{"formula": "HgTe", "sg": "P3221", "observed": "HgTe (zincblende, F-43m): band gap = 0.0 eV (298 K, zero-gap, direct)", "xc": "HSE", "calculated band gap Eg [eV]": 0.96}
{"formula": "Sc₂WO₆", "sg": "P4₂/mnm", "case": "C(O) defect, 8j site at (0.31, 0.31, 0.35)", "xc": "r2SCAN with HSE06 band edges", "remark": "further charges may be stable", "0–0 transition energy for hole capture starting from charge state -2 [eV]": 2.27}